Calculated properties

Q: What does r2SCAN+rVV10 with HSE06 band edges give for Pb on Bi's site in BiSnBS4 (space group P21) (in the growth that favours it most)?
A: The formation energy with Fermi level at valence band top (charge +1) is 0.83 eV and the formation energy with Fermi level at valence band top (charge -1) is 1.24 eV.

Q: What does r2SCAN+rVV10 with HSE06 band edges give for P on the In site in In₄As₃P (space group Pmm2, No. 25) (lattice site 1a (0 0 0), growth environment most favourable for its incorporation) (remark: further charges may be stable)?
A: The formation energy with Fermi level at valence band top (charge +2) is 0.63 eV and the formation energy with Fermi level at valence band top (charge +1) is 1.23 eV.

Q: What does r2SCAN with HSE06 band edges give for a Cl dopant on an O site in KS₂O₃ (space group Cc, No. 9) (lattice site 4a (0.12 0.06 0.44), growth environment most favourable for its incorporation)?
A: The formation energy with Fermi level at valence band top (charge +1) is -0.02 eV, the formation energy with Fermi level at valence band top (charge 0) is 1.48 eV and the formation energy with Fermi level at valence band top (charge -1) is 4.28 eV.

Q: What does r2SCAN+rVV10 with HSE06 band edges give for Li on Zn's site in AgCuZnSnTe4 (space group I-4) (in the growth that favours it most)?
A: The formation energy with Fermi level at valence band top (charge 0) is 0.31 eV and the formation energy with Fermi level at valence band top (charge -1) is 0.37 eV.

Task: estimate the r2SCAN with HSE06 band edges result for Al on Zn's site in Zn4B6O13 (space group I-43m) (in the growth that favours it most).
Answer: formation energy with Fermi level at valence band top (charge +1) -3.11 eV

Task: estimate the r2SCAN with HSE06 band edges result for an O self-interstitial in Ba₂Ti₄O₉F₂ (space group C2/m, No. 12) (under the most favorable growth conditions for the defect) (remark: further charges may be stable).
Answer: formation energy with Fermi level at valence band top (charge +2) 0.26 eV, formation energy with Fermi level at valence band top (charge 0) 1.97 eV, formation energy with Fermi level at valence band top (charge -1) 4.79 eV and formation energy with Fermi level at valence band top (charge -2) 6.99 eV

Q: What does r2SCAN with HSE06 band edges give for the Y vacancy in double perovskite Ba₂YSbO₆ (space group Fm-3m, No. 225) (under the most favorable growth conditions for the defect)?
A: The formation energy with Fermi level at valence band top (charge +1) is 3.21 eV, the formation energy with Fermi level at valence band top (charge 0) is 4.50 eV, the formation energy with Fermi level at valence band top (charge -2) is 6.82 eV and the formation energy with Fermi level at valence band top (charge -3) is 8.08 eV.

Task: estimate the r2SCAN with HSE06 band edges result for a Sb dopant on a Sn site in half-Heusler ZrNiSn (under the most favorable growth conditions for the defect) (remark: further charges may be stable; Its formation energy is below zero at every Fermi level, so either the crystal takes up this defect in bulk, or a competing phase that would limit it isn't listed).
Answer: formation energy with Fermi level at valence band top (charge +1) -1.03 eV and formation energy with Fermi level at valence band top (charge 0) -0.47 eV